Fe5GaAl2 [I4/mmm] by r2SCAN + SOC => spin magnetisation 1.39 T
CsGdSiS4 [P212121] by r2SCAN+rVV10 and HSE06 => highest polar longitudinal frequency 587 cm-1
Hf2Ni on β-Ga2O3(001) by r2SCAN with HSE06 band edges (remark: this method failed its lab check) => electron barrier -0.10 eV, hole barrier 4.28 eV
Ir₃Te₄Se₂ [C2/m], Mössbauer hyperfine parameters of 193Ir by r²SCAN => mean isomer shift against Ir metal -0.66 mm/s
In₃Pt₂MgBa₂ [Cm] by r²SCAN => permittivity at 633 nm (ε1) -1.3, permittivity at 633 nm (ε2) 14
C5H7CdCl2NO2 [P212121] by r2SCAN+rVV10 => hole mass (along b) 0.78 m_e, hole mass (along a) 34 m_e
AuAgNb [P4/nmm] by r²SCAN => interband ε2 (3 eV) 13, interband ε2 (5 eV) 6.9
Nb5Ru [Cmmm] by r²SCAN => bulk modulus 201 GPa
Cs2KSb2Cl9 [P-3m1] by r2SCAN+rVV10 => shear modulus 8 GPa, Young's modulus 20 GPa
AlSb/AlAs0.5Sb0.5 on GaSb(001) by HSE06 + SOC => electron barrier from the first layer into the second -0.336 eV, hole barrier from the first layer into the second 0.200 eV, calculated first layer's gap 1.456 eV, calculated second layer's gap 1.320 eV
PdSr₄ [Pm3̄m] by r²SCAN => unscreened plasma energy of free electrons 3.03 eV, lowest plasmon 5.16 eV, plasmonic quality −ε1/ε2 at 633 nm 1.7, sunlight absorbed by an opaque piece 36 %, daylight through a 10 nm film 61 %, mean interband ε2 from 800 to 2500 nm 29
BiLiNa₃Cs₂As [Pm] by r²SCAN => lowest optical phonon at the zone centre (negative if imaginary) 26.55 cm⁻¹